DFT results

Within DFT (LDA), Ti2MoPd in P4/mmm is found to have a cell volume V of 59.43 Å³ and a number of formula units Z of 1. Within rSCAN, Rh in Fm-3m is found to have a volume of the conventional unit cell (4 atoms) of 54.95 Å³. Within DFT-PBEsol, La5YO9 in Cm, monoclinic is found to have a conventional cell volume (Z = 2) of 465.8 Å³. MgGe2F6 in C2/c, monoclinic was studied in DFT-PBE, where its unit-cell volume equals 762.1 Å³ and its number of atoms in the cell equals 36. Within PET-OMat-S (machine-learned potential), InGaAlP3 in Pmm2 is found to have a unit cell volume of 271.2 Å³ and a number of formula units Z of 2. Mg2PdZn in Immm was studied in SevenNet-0 (machine-learned potential), where its volume of the unit cell equals 134.5 Å³ and its number of atoms in the cell equals 8. NiCoO3 in R3 was studied in r2SCANh, where its cell volume V (hexagonal axes) equals 258.3 Å³ and its number of formula units Z equals 6. Within r2SCAN+rVV10, Sn2O4Se in P2_1, monoclinic is found to have a unit-cell volume (70 atoms) of 1032 Å³. Within DFT-r2SCAN, RuTiAl in I4mm, tetragonal is found to have a unit cell volume (Z = 2) of 88.11 Å³. Within r2SCAN+D4, rhombohedral Bi2Se3 in R-3m, rhombohedral is found to have a unit-cell volume (hexagonal axes, 15 atoms) of 440.6 Å³. GaAlO3 in R3 was studied in DFT-PBE, where its unit cell volume (hexagonal axes, 60 atoms) equals 565.3 Å³. RbSmS2 in R-3m, rhombohedral was studied in r2SCAN+rVV10, where its volume of the conventional unit cell (hexagonal axes, 12 atoms) equals 338.0 Å³. Mg10(CN2)9Cl2 in P-3m1, trigonal was studied in r2SCAN+rVV10, where its volume of the conventional unit cell (Z = 1) equals 451.6 Å³. Within r2SCAN+D3(BJ)-ATM, C8H8O2Te2 in P-1, triclinic is found to have a volume of the conventional unit cell (20 atoms) of 233.9 Å³. Within r2SCAN+U, Sc7V9O24 in P1, triclinic is found to have a cell volume V of 442.0 Å³ and a number of atoms in the cell of 40. Within r2SCAN+rVV10, NbSbS2 in P6_3/mmc, hexagonal is found to have a conventional cell volume (Z = 2) of 165.9 Å³ and a volume per atom of 20.74 Å³. RbTl2NbSe4 in I-42m, tetragonal was studied in DFT-PBEsol, where its cell volume V equals 498.6 Å³ and its number of formula units Z equals 2. K4PdSn4 in C2/c was studied in DFT-PBE, where its cell volume V (Z = 4) equals 1311 Å³ and its volume per atom equals 36.43 Å³. ScIn2N3 in Imm2, orthorhombic was studied in DFT-r2SCAN, where its unit-cell volume equals 183.2 Å³ and its number of formula units Z equals 2. MoTeS4 in P2/m, monoclinic was studied in rVV10, where its unit cell volume (6 atoms) equals 136.0 Å³. Within r2SCAN+rVV10, DyAl2Si2 in P-3m1, trigonal is found to have a conventional cell volume of 98.80 Å³, a number of atoms in the cell of 5 and a volume per atom of 19.76 Å³. Within DFT-r2SCAN, Be5STe4 in Imm2, orthorhombic is found to have a cell volume V of 416.8 Å³, a number of formula units Z of 2 and a volume per atom of 20.84 Å³. MgZn3STe3 in Pmm2, orthorhombic was studied in DFT-PBEsol, where its unit cell volume equals 213.4 Å³ and its number of formula units Z equals 1. Within DFT-r2SCAN, SrTaO3 in I4/mcm is found to have a unit cell volume (20 atoms) of 262.7 Å³ and a volume per atom of 13.13 Å³. Mo2CB in R-3m was studied in DFT-r2SCAN, where its cell volume (hexagonal axes, Z = 3) equals 129.8 Å³. Hf2ZrSnO8 in I-42m, tetragonal was studied in MACE-MPA-0 (machine-learned potential), where its volume of the conventional unit cell (Z = 2) equals 278.1 Å³. CaIrO3 in R-3c was studied in DFT-r2SCAN, where its unit cell volume (hexagonal axes) equals 345.3 Å³, its number of atoms in the cell equals 30 and its volume per atom equals 11.51 Å³. CS2 in P4_2/mnm, tetragonal was studied in rVV10, where its conventional cell volume equals 154.7 Å³ and its number of atoms in the cell equals 6. Sr3Ca2Sb3 in P6_3/mcm, hexagonal was studied in r2SCAN+rVV10, where its unit cell volume (Z = 2) equals 538.1 Å³. K3SmAs2S8 in C2/c was studied in optB88-vdW, where its unit cell volume (56 atoms) equals 1527 Å³. Within DFT-PBE, TiTaNbC3 in P3m1, trigonal is found to have a volume of the conventional unit cell (Z = 1) of 65.43 Å³ and a volume per atom of 10.90 Å³. Within r2SCAN+rVV10, NaBa3Cl7 in P63 is found to have a cell volume of 653.0 Å³ and a number of atoms in the cell of 22.